Simulation summary

CoPd4Sc5 [P4/mmm, No. 123] / DFT (r2SCAN) / bulk modulus B_0 117 GPa
Ba8O24Ta4Ti3 [P-3m1, No. 164] / DFT (r2SCAN) / bulk modulus B_0 144 GPa
AlP3Sr3 [Cmce, No. 64] / r2SCAN+rVV10 / bulk modulus B_0 53 GPa
AgLaTe2 [R-3m, No. 166] / optB88-vdW / bulk modulus B_0 50 GPa